Simulation summary

triclinic C7H7N3O2S (P-1, No. 2)
functional: HSE06
theoretical minimum direct band gap: 2.63 eV
bandgap calculated with spin–orbit coupling (SOC): 2.60 eV